Simulation summary

| Compound | Symmetry | Case | Theory | Remark | Result | experiment |
|---|---|---|---|---|---|---|
| TiBr2 | P-3m1 | - | revPBE | - | energy of formation -1.1 eV per atom | formation enthalpy = -402 kJ/mol, or -1.389 eV/atom (298.15 K) |
| cubic FeGe | - | dilute Ga solute | DFT-r2SCAN | it replaces Ge; with a chemical potential of 0.0 eV for the replaced atom | heat of solution from its element -0.30 eV | - |
| PdSnS4 | C2/m | - | r2SCAN+rVV10 | - | energy above hull 37 meV/atom; cohesive energy 3.76 eV/atom; density 4.74 g/cm³; formation energy with spin-orbit coupling -0.393 eV/atom | - |
| Ag14Sn2Te9 | P-1 | - | r2SCAN+rVV10 | - | electrons per atom (filled shells, Ag 4d) 9.9; band centre from the valence band top (filled shells, Ag 4d) -4.47 eV; electrons per atom (filled shells, Sn 5s) 1.9; band centre from the valence band top (filled shells, Sn 5s) -6.32 eV; electrons per atom (filled shells, Sn 5p) 2.1; electrons per atom (filled shells, Te 5s) 1.8 | - |
| AgSnO(AsO4) | C2/c, No. 15 | - | DFT-r2SCAN | - | elastic constant (C11) 117 GPa; elastic constant (C12) 76.4 GPa; elastic constant (C13) 58.7 GPa; elastic constant (C22) 228 GPa; elastic constant (C23) 84.1 GPa; elastic constant (C33) 182 GPa | - |
| Sr4Ni3O9 | P321 | double counting: following, kelvin: 600 | r2SCAN+DMFT at 600 K | - | magnetic ions' share of the states at the poorer edge of the gap by DMFT, taken as 0 if there is no gap or a wide band sets it 0.00 % | - |
| TiMoZn4 | F-43m | - | DFT-r2SCAN | - | field gradient Vzz (Ti) 0.00 ×10²¹ V/m²; field gradient Vzz (Mo) 0.00 ×10²¹ V/m²; field gradient Vzz (Zn) 4.68 ×10²¹ V/m²; field gradient's asymmetry (Zn) 0.00; quadrupole coupling size (Zn) 13.8 MHz; highest NQR line (Zn) 4.14 MHz | - |
| BaZn3V2O8(OH)2 | R-3m, No. 166 | nitrogen dopant on an oxygen site, 6c (0, 0, 0.21) | r2SCAN with HSE06 band edges | By its imaginary polar vibration the perfect crystal would distort at 0 K, and these numbers are for the undistorted form | zero phonon line (electron capture at charge 0) 2.96 eV; relaxation energy (electron capture at charge 0) 0.80 eV; mean phonon energy (electron capture at charge 0) 67 meV; lower bound on the Huang Rhys factor (electron capture at charge 0) 11.9; emission peak if radiative (electron capture at charge 0) 2.16 eV | - |
| ZrSn3S7Se | Pm, No. 6 | sheet, 2-layer stack | DFT (LDA) | - | surface ionization energy 6.3 eV | - |
| TlCuSe4 | P2_12_12_1, No. 19 | - | r2SCAN+rVV10 | - | energy of formation -0.2 eV per atom | - |
| NaCuZnTe2 | P3m1 | - | DFT-HSE06 | - | net moment 0.0 μB per atom | - |
| CrTaO4 | C2/m, No. 12 | - | r2SCAN+U shifted to the HSE06 gap | - | refractive index at long wavelengths 2.05; electronic permittivity 4.19; refractive index at 589 nm 2.10; birefringence at long wavelengths 0.088; birefringence at 589 nm 0.096; Abbe number 30 | - |
| Ti2Ni3CuGa2 | P3m1, No. 156 | - | PET-OMat-S (machine-learned potential) | - | elastic constant C44 43.15 GPa; highest zone-centre vibration of the computed cell 267.4 cm⁻¹; Poisson's ratio (Hill average) 0.329; longitudinal speed of sound in a polycrystal 5.513 km/s; transverse speed of sound in a polycrystal 2.784 km/s; elastic Debye temperature 389.7 K | - |
| YCuTe2 | P3m1 | - | r2SCAN+rVV10 | - | rms displacement along one axis at 298 K (Y) 0.099 Å; rms displacement along one axis at 298 K (Cu) 0.123 Å; rms displacement along one axis at 298 K (Te) 0.096 Å | - |
| Cd5S2Se2Te (010) | Cm, No. 8 | 4.3 Å thick | SCAN+rVV10 | - | surface electron affinity 3.7 eV | - |
| CaGeN2 | Pna2_1, No. 33 | - | DFT-HSE06 | - | theoretical band gap 4.2 eV | - |
| MgHfRhZn | F-43m | - | DFT-r2SCAN | - | nearest neighbours (Hf–Rh) 2.78 Å; nearest neighbours (Hf–Zn) 2.78 Å; nearest neighbours (Mg–Rh) 2.78 Å | - |
| NaI(110) [Fm-3m]/Si(110) [Fd-3m], lattice match 2 | - | - | r2SCAN+rVV10 with HSE06 band edges | - | valence offset (film less substrate) -1.91 eV; conduction offset (film less substrate) 1.44 eV | - |
| AuAl5S8 | F-43m | at 300 K | DFT-r2SCAN | - | median free path (heat carriers) 6.8 nm; median speed (heat carriers) 2.6 km/s; median lifetime (heat carriers) 2.1 ps | - |
| Sr4FeMoO8 | C2/m, No. 12 | - | r2SCAN+U and HSE06 | - | static permittivity 26 | - |
| Ti(10-10) [P6_3/mmc]/SrS(100) [Fm-3m] interface | - | - | r2SCAN+rVV10 | - | shortest distance across 2.63 Å; interface dipole 2.16 eV | - |
| KEr2CuS4 | Cmcm, No. 63 | - | r2SCAN shifted to the HSE06 gap | - | refractive index at long wavelengths 2.36; electronic permittivity 5.56; refractive index at 589 nm 2.50; birefringence at long wavelengths 0.120; birefringence at 589 nm 0.148; onset of direct absorption at 1 per μm 2.36 eV | - |
| F-43m InAs(111)A on P-3m1 CaMg2As2(0001) | - | - | r2SCAN+rVV10 with HSE06 band edges | - | valence offset (film less substrate) 0.04 eV; conduction offset (film less substrate) -1.51 eV | - |
| K2Pd3Se4 | Fddd, No. 70 | - | DFT-HSE06 | - | theoretical band gap 1.5 eV | - |
| Sr2Zn3Ga5 | Ibam, No. 72 | - | DFT-r2SCAN | - | states at the Fermi level 0.30 per eV per atom | - |
| NpMo2O6 | P4_2/mnm, No. 136 | - | r2SCAN+U | - | theoretical band gap with spin-orbit coupling 0.00 eV | - |
| BaGa4Zn3 | P4/mmm, No. 123 | - | PET-OMat-S (machine-learned potential) | - | lowest optical phonon at the zone centre (negative if imaginary) 24.27 cm⁻¹ | - |
| GeAs2Te4 | R-3m, No. 166 | copper dopant on a germanium site, substituted fraction x = 1/4 | DFT-HSE06 | - | theoretical widest gap near the Fermi level 0.534 eV; theoretical gap between filled and empty levels 0.000 eV | - |
| Ba3Al2N4 | Pnna, No. 52 | - | DFT-r2SCAN | - | mean Bader basin volume (Ba) 24.5 Å³; mean Bader basin volume (Al) 4.1 Å³; mean Bader basin volume (N) 19.4 Å³ | - |
| Rb2MnI4 | I4/mmm, No. 139 | (001)-plane biaxial strain: -2.25%, cell clamped out of plane | DFT-PBEsol | - | highest zone-centre vibration of the computed cell 166.9 cm⁻¹; largest spin moment on one atom 4.292 μB; energy relative to the unstrained cell 4.868 meV/atom; mean in-plane stress, positive in tension -0.910 GPa | - |
| Pd2RhTe6 | C2/m, No. 12 | - | r2SCAN+rVV10 | - | colour CIELAB (L*) 81; colour CIELAB (a*) 1; colour CIELAB (b*) 2; colour CIELAB (C*) 2 | - |
| MgCoF5 | P2_1/c, No. 14 | - | r2SCAN+U | - | net moment 0.0 μB per atom | - |